Simulation summary

the lithium zinc phosphide Li₄ZnP₂ [R3m] was studied in r²SCAN, where its net magnetisation equals 0.00 μB per formula unit. FeSO₄ [Pnma] was studied in DFT-LDA (remark: in its own antiferromagnetic order), where its net moment per formula unit equals 0.00 μB.